First-principles data

formula  space group  experiment  method  calculated band gap [eV]
Co2Ge3Se3  R-3  -  HSE06  1.15
intermetallic Au6Zn5Al  C2/m, no. 12  -  r2SCAN  0.00
η-aluminum fluoride  -  AlF3 (R-3c): band gap = 11.0 eV (approximate value)  HSE06  10.37
intermetallic Hf3Cu4  I4/mmm, no. 139  -  r2SCAN  0.00